First-principles data

## AlVO4 (aluminium orthovanadate) (P-1, No. 2), (01-1) surface
DFT (r2SCAN) results
valence band maximum below the vacuum level: 7.24 eV

## LaPd3 (100)/AlF3 (11-20)
r²SCAN+rVV10 with HSE06 band edges results
remark: this method failed a lab check: a barrier's change between two metals on one substrate
Schottky barrier Φ_n: 2.79 eV
Schottky barrier Φ_p: 7.96 eV

## In3PS3 (Pmn2_1, No. 31)
r²SCAN+rVV10 results
G: 14.8 GPa
E-modulus: 38.6 GPa
Poisson's coefficient ν: 0.30
crystallographic density D_x: 4.27 g/cc
bulk modulus (K): 32.1 GPa
universal anisotropy: 3.3
experiment: In3PS3 (cubic): density = 4.99 g/cm³

## C22H26Br2N2O2 (P-1, No. 2)
r²SCAN+rVV10 results
electron band mass: 5.30 m0

## AsO2 (arsenic dioxide) (Pnma, No. 62), missing O atom, 4c site (0.41, 0.25, 0.44), most favorable growth conditions for this defect
r²SCAN+rVV10 with HSE06 band edges results
remark: further charges may be stable; From another starting structure this defect rearranged the whole cell, so a lower form exists, its energies are upper limits, and its levels may be wrong
midgap formation energy: 0.33 eV

## NaBa2CuH6 (Fm-3m, No. 225)
DFT (r2SCAN) results
electron DOS effective mass: 1.1 m0
effective density of states at the conduction band edge at 300 K: 2.9e+19 cm⁻³
splitting between the lowest and second-lowest conduction bands: 0.07 eV
hole effective mass m_h*: 0.44 m0
hole DOS mass m_dh: 0.86 m0
N_V (300 K): 2e+19 cm⁻³

## a-Hf12.5Al25O62.5, Co dopant on a Hf site, site-to-site average
hybrid DFT (HSE06) results
remark: this method missed its lab check; a learned potential made the glass; only 1 of 6 sites gave a value
ε_vert(-1→0) − E_VBM: 0.01 eV
vertical (Franck–Condon) -1 → 0 transition level below the CBM: 5.52 eV
ε_vert(-2→-3) − E_VBM: 6.75 eV
vertical (Franck–Condon) -2 → -3 transition level below the CBM: -0.77 eV

## LaRu2B6 (Immm, No. 71)
DFT (r2SCAN) results
G: 140 GPa
E-modulus: 352 GPa
Poisson's coefficient ν: 0.26
crystallographic density D_x: 7.26 g/cc
bulk modulus (K): 242 GPa
universal anisotropy: 0.30